formula & space group & functional & remark & highest optical phonon frequency at Γ [cm⁻¹] \\
\hline
TiCoAg$_2$ & P4mm, #99 & PET-OMat-S (machine-learned potential) & without LO-TO splitting & 255 \\